crystal & symmetry & system & theory & remark & lowest optical phonon at the zone centre (negative if imaginary) [cm⁻¹] \\
\hline
C12H9NOS2 & P2_1/c & - & HSE06+D3(BJ) & doubtful: the cell isn't fully relaxed & 19.25 \\
Ga2TeSe & P-6m2 & +1.2% uniaxial strain along [11-20] & rVV10 & - & 19.50 \\